{"formula": "WSnS4", "sg": "P-6m2", "xc": "DFT (LDA)", "conventional cell volume (6 atoms) [Å³]": 114.0}
{"formula": "As1 Hf4 Ni1", "sg": "P4/mcc", "xc": "DFT-PBE", "volume of the unit cell (Z = 2) [Å³]": 224.3}
{"formula": "Ge6 Mn6 Y1", "sg": "P6/mmm", "xc": "DFT (r2SCAN)", "cell volume V [Å³]": 189.5, "number of atoms in the cell": 13}
{"formula": "Mo1 N1 Zr1", "sg": "P4/nmm", "xc": "DFT (r2SCAN)", "unit-cell volume [Å³]": 80.76, "number of atoms in the cell": 6}
{"formula": "O2 Si1", "sg": "I4_1/amd", "xc": "hybrid DFT (HSE06)", "cell volume V [Å³]": 102.0, "number of formula units Z": 4, "volume per atom [Å³]": 8.504}
{"formula": "As2 Hg1 O6", "sg": "P-31m", "xc": "RPBE", "volume of the conventional unit cell [Å³]": 114.8, "number of formula units Z": 1, "volume per atom [Å³]": 12.75}
{"formula": "Hg3 Se2 Te2 Tl2", "sg": "C2/c", "xc": "DFT (r2SCAN)", "cell volume (Z = 4) [Å³]": 1154}
{"formula": "F6 Ga1 Tl1", "sg": "R-3", "xc": "DFT (r2SCAN)", "cell volume (hexagonal axes, Z = 3) [Å³]": 319.7, "volume per atom [Å³]": 13.32}
{"formula": "Mo1 Nb1 P3 Ta1", "sg": "P3m1", "xc": "DFT (r2SCAN)", "unit-cell volume (6 atoms) [Å³]": 92.30}
{"formula": "B2 Fe1 Ni1", "sg": "Amm2", "xc": "DFT-PBEsol", "volume of the unit cell [Å³]": 61.97, "number of formula units Z": 2, "volume per atom [Å³]": 7.746}
{"formula": "Al1 P2", "sg": "P6/mmm", "xc": "DFT (LDA)", "unit cell volume [Å³]": 45.21, "number of formula units Z": 1}
{"formula": "Al2 Pt1", "sg": "I4/mcm", "xc": "DFT-PBE", "unit cell volume (Z = 4) [Å³]": 197.3}
{"formula": "Cd2 Hg2 Mg1 S5", "sg": "Imm2", "xc": "r²SCAN+SOC", "unit cell volume [Å³]": 498.9, "number of atoms in the cell": 20, "volume per atom [Å³]": 24.94}
{"formula": "spinel Ni2GeO4", "xc": "r²SCAN+U+rVV10", "cell volume V [Å³]": 555.0, "number of formula units Z": 8}
{"formula": "Co2 P1 Si1 Y1", "sg": "I4mm", "xc": "DFT-PBEsol", "unit cell volume [Å³]": 137.0, "number of formula units Z": 2}
{"formula": "Sb2MnFeO6", "sg": "R3", "xc": "PET-OMat-S (machine-learned potential)", "remark": "not the ground state", "cell volume (hexagonal axes, 30 atoms) [Å³]": 407.0, "volume per atom [Å³]": 13.57}
{"formula": "α-Sn", "sg": "Fd-3m", "xc": "r²SCAN+D3", "unit cell volume [Å³]": 279.1, "number of atoms in the cell": 8, "volume per atom [Å³]": 34.89}
{"formula": "InGaAl4N6", "sg": "Cm", "xc": "DFT-PBEsol", "cell volume [Å³]": 272.8, "number of atoms in the cell": 24}
{"formula": "FeB-type HfSi", "sg": "Pnma", "xc": "revTPSS", "unit cell volume (Z = 4) [Å³]": 133.6}
{"formula": "Ga2 Hf1 Mg1 O6", "sg": "R3", "xc": "MACE-MPA-0 (machine-learned potential)", "unit cell volume (hexagonal axes, Z = 3) [Å³]": 325.3}
{"formula": "I2 S1 Sr2", "sg": "C2/m", "xc": "rVV10", "unit cell volume [Å³]": 368.5, "number of atoms in the cell": 10}
{"formula": "Cl6 Ge3 Te2", "sg": "P-1", "xc": "r²SCAN+rVV10", "unit-cell volume (66 atoms) [Å³]": 2085}
{"formula": "As1 Ga1 P1 Sb1", "sg": "Pmm2", "xc": "PET-OMat-S (machine-learned potential)", "cell volume (Z = 1) [Å³]": 108.4}
{"formula": "Al2 Li2 S3 Se1", "sg": "C2", "xc": "BEEF-vdW", "conventional cell volume [Å³]": 333.5, "number of atoms in the cell": 16}
{"formula": "SrAl3Si", "sg": "I4mm", "xc": "HISS", "volume of the unit cell [Å³]": 211.0, "number of atoms in the cell": 10}
{"formula": "Ga4 In1 Sb5", "sg": "R3m", "xc": "DFT-PBE", "unit cell volume (hexagonal axes, 30 atoms) [Å³]": 951.8}
{"formula": "Ga2 Ge1 S4", "sg": "I-4m2", "xc": "DFT-PBEsol", "unit cell volume [Å³]": 255.9, "number of atoms in the cell": 14, "volume per atom [Å³]": 18.28}
{"formula": "In7Al", "sg": "P-6m2", "xc": "DFT (r2SCAN)", "unit cell volume (8 atoms) [Å³]": 202.8}
{"formula": "Ba1 Bi2 Mg2", "sg": "P-3m1", "xc": "r²SCAN+rVV10", "unit cell volume [Å³]": 169.0, "number of atoms in the cell": 5}
{"formula": "As1 Ba2 Cl1", "sg": "P4/mmm", "xc": "vdW-DF2", "conventional cell volume [Å³]": 153.1, "number of atoms in the cell": 4}
{"formula": "Lu2YC", "sg": "P3m1", "xc": "r²SCAN+D4", "volume of the unit cell [Å³]": 188.5, "number of atoms in the cell": 8}
{"formula": "Mo1 Si4 W1", "sg": "P4/mmm", "xc": "PET-OMat-S (machine-learned potential)", "cell volume V (6 atoms) [Å³]": 81.78, "volume per atom [Å³]": 13.63}